| crystal | space group | system | method | remark | result |
|---|---|---|---|---|---|
| MgNb2S4 | Pnnm | neutral Nb vacancy, Nb-rich | r²SCAN | - | unrelaxed formation energy E_f 4.93 eV |
| pyrochlore La2Ir2O7 | - | neutral O vacancy defect (Vac_O), Wyckoff position 48f (0.42, 0.12, 0.12), in the O-rich limit | r²SCAN | - | unrelaxed formation energy E_f 4.40 eV; ΔM_net 3 μ_B |
| Sr4Te3S | P2/c | neutral Te vacancy, site 2f at 0.5 0.87 0.25, Te-rich | r²SCAN+rVV10 | - | unrelaxed formation energy E_f 4.62 eV; ΔM_net 0.0 μ_B |
| AgMg2InSe4 | I-42m | neutral Ag vacancy defect (Vac_Ag), Ag-rich growth conditions | r²SCAN+rVV10 | - | unrelaxed formation energy E_f 1.63 eV |
| Ge3Sb4O12 | I-43d | neutral O vacancy defect (Vac_O), O-rich growth conditions | r²SCAN | - | unrelaxed formation energy E_f 4.20 eV; ΔM_net 0.0 μ_B |
| La4PdO7 | C2/m | neutral O vacancy defect (Vac_O), 4i site at (0.37, 0, 0.3), O-rich conditions | r²SCAN | Another defect let the crystal relax to a form that is 3 meV per atom lower, so the crystal is unstable at 0 K | unrelaxed formation energy E_f 4.52 eV; ΔM_net 0.0 μ_B |
| Mg2VO3(PO4) | Cm | neutral Mg vacancy defect (Va_Mg), Mg-rich growth conditions | r²SCAN | - | unrelaxed formation energy E_f 11.17 eV; ΔM_net 2 μ_B |
| Nb3Te4 | P63/m | neutral Te vacancy defect (Vac_Te), 2c site (1/3, 2/3, 0.25), Te-rich conditions | r²SCAN+rVV10 | - | unrelaxed formation energy E_f 3.24 eV; ΔM_net 0.0 μ_B |
| chalcopyrite silver aluminum selenide | I-42d | neutral Al vacancy defect (Vac_Al), Al-rich growth conditions | r²SCAN | - | unrelaxed formation energy E_f 5.30 eV; ΔM_net 1 μ_B |
| HfNb2Si2 | P4/mbm | neutral Si vacancy defect (Vac_Si), Si-rich growth conditions | r²SCAN | - | unrelaxed formation energy E_f 3.19 eV; ΔM_net 0.0 μ_B |
| Sc2Hf3N4 | P-3m1 | neutral Hf vacancy, site 1a at 0 0 0, Hf-rich | r²SCAN | - | unrelaxed formation energy E_f 5.62 eV; ΔM_net 0.0 μ_B |
| Pr3UO6Cl3 | P63/m | neutral O vacancy defect (Vac_O), O-rich growth conditions | r²SCAN | - | unrelaxed formation energy E_f 5.27 eV; change in total magnetic moment excluding 4f moments 2 μ_B |
| YPt5Al2 | I4/mmm | neutral Pt vacancy defect (Vac_Pt), Wyckoff position 2b (0, 0, 0.5), in the Pt-rich limit | r²SCAN | - | unrelaxed formation energy E_f 1.27 eV; ΔM_net 0.0 μ_B |
| Fe3Ga4 | C2/m | neutral Fe vacancy, site 4i at 0.49 0 0.31, Fe-rich | r²SCAN | - | unrelaxed formation energy E_f 1.13 eV; ΔM_net 2.1 μ_B |
| Nb2CrB2 | P4/mbm | neutral Cr vacancy defect (Vac_Cr), Cr-rich growth conditions | r²SCAN | - | unrelaxed formation energy E_f 2.36 eV; ΔM_net -0.6 μ_B |
| Sc3Rh5B2 | P4/mbm | neutral B vacancy, B-rich | r²SCAN | - | unrelaxed formation energy E_f 1.85 eV; ΔM_net 0.0 μ_B |
| Ti3Se4 | C2/m | neutral Ti vacancy, site 2a at 0 0 0, Ti-rich | r²SCAN | - | unrelaxed formation energy E_f 1.65 eV |
| YAsSe | Pnma | neutral Se vacancy defect (Vac_Se), Se-rich growth conditions | r²SCAN | - | unrelaxed formation energy E_f 4.45 eV; ΔM_net 0.0 μ_B |
| Hf3ZrO8 | P-1 | neutral O vacancy defect (Vac_O), 2i site at (0.05, 0.48, 0.62), O-rich conditions | r²SCAN | - | unrelaxed formation energy E_f 6.75 eV; ΔM_net 0.0 μ_B |
| Cu2Nb8O21 | C2/m | neutral O vacancy defect (Vac_O), 8j site at (0.23, 0.32, 0.89), O-rich conditions | r²SCAN | - | unrelaxed formation energy E_f 4.90 eV; ΔM_net 0.0 μ_B |
| SrCu2O3 | Cmmm | neutral Sr vacancy, Sr-rich | r²SCAN | - | unrelaxed formation energy E_f 8.39 eV; ΔM_net 0.0 μ_B |
| CaNb2O4 | Pbcm | neutral Ca vacancy defect (Vac_Ca), Ca-rich growth conditions | r²SCAN | - | unrelaxed formation energy E_f 4.96 eV; ΔM_net 0.0 μ_B |
| B-type aluminum metaphosphate | - | neutral Al vacancy defect (Vac_Al), Al-rich growth conditions | r²SCAN | - | unrelaxed formation energy E_f 17.00 eV; ΔM_net 3 μ_B |
| CaCuO2 | Cmmm | neutral O vacancy, site 4h at 0.25 0 0.5, O-rich | r²SCAN | Another defect let the crystal relax to a form that is 9 meV per atom lower, so the crystal is unstable at 0 K, and these numbers are for the undistorted form | unrelaxed formation energy E_f 3.47 eV; ΔM_net 2 μ_B |